First-principles data

With r²SCAN, we obtain for IrPd4Pt4 [I4/mmm] an E above hull of 66 meV atom⁻¹, an atomisation energy per atom of 5.11 eV/atom, a DOS at the Fermi level of 1.39 per eV per atom, an unrenormalised electronic heat capacity coefficient of 29.43 mJ/(mol K²), a volumetric mass density of 17.16 g/cm^3 and a formation energy with SOC of 0.024 eV/atom.